Computed values

Zn₄OS₃ in #215, temperature: 300, carriers: holes, doping: 19; r²SCAN; effective energy of the polar optical phonons 47 meV; input longitudinal modulus for the AMSET calculation 140 GPa
Sn₃GeO₅ in #4, temperature: 300, carriers: holes, doping: 19; r²SCAN; effective energy of the polar optical phonons 30 meV; input longitudinal modulus for the AMSET calculation 74 GPa